Simulation summary

[r2SCAN+U] Sr₂CuPdO₄ [P4/mmm]: electrons per atom (filled shells, Cu 3d) = 9.2, band centre from the valence band top (filled shells, Cu 3d) = -4.78 eV, electrons per atom (filled shells, Pd 4d) = 8.6, band centre from the valence band top (filled shells, Pd 4d) = -2.50 eV, electrons per atom (filled shells, O 2p) = 5.2, band centre from the valence band top (filled shells, O 2p) = -2.89 eV